DFT results

Electrons as charge carriers in PbP₇ (space group P2₁/c) was studied in HSE06 with spin–orbit coupling, where its Seebeck coefficient at 600 K (doping 1e+18 per cm³) equals -647 μV/K, its Seebeck coefficient at 600 K (doping 1e+19 per cm³) equals -450 μV/K, its Seebeck coefficient at 600 K (doping 1e+20 per cm³) equals -256 μV/K and its Seebeck coefficient at 600 K (doping 1e+21 per cm³) equals -89 μV/K.
Within DFT (r2SCAN), Al₁₀Ag₂Sr (space group Fmmm) is found to have an energy of formation of -0.08 eV per atom.
Nb2C (space group Pnma) was studied in revPBE, where its energy of formation equals -0.50 eV per atom. In the lab, Nb2C (β) shows a formation enthalpy of -195 kJ/mol (298.15 K).
The (112̄0) face of TaInMg₂O₆ (space group R3) (top layer O, then 2 O, from the bulk band edges) was studied in hybrid DFT (HSE06), where its surface electron affinity equals 2.45 eV.
Cs₂As₃ (space group Fmmm) was studied in r2SCAN+rVV10, where its hole mass (along b) equals 0.41 m_e, its hole mass (along c) equals 0.86 m_e and its hole mass (along a) equals 1.6 m_e.
Au₂Ag₄Pd (space group Cmmm) was studied in DFT (r2SCAN), where its interband ε2 (0.5 eV) equals 31, its interband ε2 (0.75 eV) equals 28, its interband ε2 (1 eV) equals 30, its interband ε2 (1.25 eV) equals 16, its interband ε2 (1.5 eV) equals 11 and its interband ε2 (2 eV) equals 8.3.
NaGdAs2O7 (space group C2) was studied in r2SCAN shifted to the HSE06 gap, where its refractive index at 589 nm (at 18° from a) equals 1.70, its refractive index at 589 nm (at 30° from c) equals 1.71 and its refractive index at 589 nm (along b) equals 1.72.
Within r2SCAN+rVV10, Ag(C₈H₆ON₄S)(PF₆) (space group Cm) (remark: has imaginary modes; without LO-TO splitting) is found to have a top optical phonon of 3244 cm⁻¹.
PdKCs₂Cl₅F (space group Cm) was studied in DFT (r2SCAN), where its lowest optical phonon at the zone centre (negative if imaginary) equals 33.64 cm⁻¹.
Within r2SCAN+rVV10 with HSE06 band edges, WSi₂(001)/Ba₂Bi₂O₅(011) (remark: this method failed a lab check: a barrier's change between two metals on one substrate) is found to have an electron barrier of 0.58 eV and a hole barrier of 2.15 eV.
Within DFT (r2SCAN), NiRhTa (space group P6₃/mmc) (remark: doubtful) is found to have a density of states within about 0.2 eV of the Fermi level of 0.381 states/eV per atom.
La₃N₂Se (space group P3̄m1) was studied in DFT (r2SCAN), where its volume equals 21.5 Å³ per atom.
PdMg₂K₃F₉ (space group P3̄m1) was studied in r2SCAN shifted to the HSE06 gap, where its refractive index at long wavelengths equals 1.46, its electronic permittivity equals 2.15, its refractive index at 589 nm equals 1.47, its birefringence at long wavelengths equals 0.003, its birefringence at 589 nm equals 0.004 and its Abbe number equals 71.
Interstitial Fe in zinc-blende CdS (space group F-43m) (in the growth that favours it most) was studied in r2SCAN with HSE06 band edges (remark: further charges may be stable), where its formation energy with Fermi level in mid gap equals 0.98 eV.
Within DFT (r2SCAN), Hf2ZrIr9 (space group P4/mmm) is found to have an energy of formation of -0.83 eV per atom.
Within DFT (r2SCAN), Sc3MgO (space group Pm-3m) (spin-orbit: if heavy) is found to have a phonon-limited resistivity at 300 K along the best direction in r2SCAN, with any correction for spin-orbit coupling of 27.90 μΩ cm, a ratio of the highest to the lowest resistivity by direction in r2SCAN, with any correction for spin-orbit coupling of 1.00, a phonon-limited resistivity at 77 K by Ziman's formula in r2SCAN, with any correction for spin-orbit coupling of 2.42 μΩ cm, a rise of the phonon-limited resistivity with temperature at 300 K in r2SCAN, with any correction for spin-orbit coupling of 0.403 % per K, a Drude lifetime of the electrons at 300 K in r2SCAN, with any correction for spin-orbit coupling of 21.7 fs and a plasma energy in r2SCAN of 2.84 eV.
Within r2SCAN+rVV10 with HSE06 band edges, the Al(Zn) defect in Zn₃Te₂Se (space group Cc) (4a position (0, 0.08, 0), optimal growth conditions for forming this defect) is found to have a formation energy with Fermi level in mid gap of 0.30 eV.
CuOsF6 (space group P-1) was studied in r2SCAN+U, where its energy above hull equals 24 meV/atom, its density equals 6.06 g/cm³ and its formation energy with spin-orbit coupling equals -1.895 eV/atom.
HfZr4C5 (space group I4/mmm) was studied in DFT (r2SCAN), where its states at the Fermi level equals 0.12 per eV per atom.
Within DFT (r2SCAN), Mg7Ti9N16 (space group R-3m) is found to have a volume of 9.7 Å³ per atom.
Within r2SCAN+rVV10, In₂BiTlBr₆ (space group P2₁/c) is found to have an energy of formation of -0.80 eV per atom.
Ni₄LaBaSi₂ (space group P6̄m2) was studied in DFT (r2SCAN), where its colour CIELAB (L*) equals 76, its colour CIELAB (a*) equals 2, its colour CIELAB (b*) equals 6 and its colour CIELAB (C*) equals 6.
a Ti(0001) contact to 1L MoSSe (Se side down) was studied in r2SCAN+rVV10, where its unrelaxed work of separation equals 1.841 J/m², its spacing equals 2.318 Å, its work function of the contact equals 4.644 eV and its change of vacuum level on adding the sheet equals 0.552 eV.
The (0 1 0) face of orthorhombic Ti₂La₂O₇ (space group Cmc2₁) (top layer O, then LaO, from the bulk band edges) was studied in DFT (r2SCAN), where its surface electron affinity equals 3.43 eV.